At the GGA-PBEsol level, Cu₂Ca in I4/mmm, tetragonal shows an E_f of 0.04 eV/atom. At the r2SCAN meta-GGA level, Ba2B6O11 in Pnn2 shows an E_f of -2.74 eV/atom. At the r²SCAN+rVV10 level, CrNaBr₃ in R3c, rhombohedral shows an E_f of -1.26 eV/atom. At the GGA-PBEsol level, SnAu₄Li₃ in Im3̄m, cubic shows an E_f of -0.43 eV/atom.